First-principles data

Compound, Symmetry, Case, Functional, Seebeck coefficient at 900 K (doping 1e+18 per cm³) [μV/K], Seebeck coefficient at 900 K (doping 1e+19 per cm³) [μV/K], Seebeck coefficient at 900 K (doping 1e+20 per cm³) [μV/K], Seebeck coefficient at 900 K (doping 1e+21 per cm³) [μV/K]
Ba5SrO6, C2/m, holes, r2SCAN + spin-orbit coupling, 826, 628, 430, 236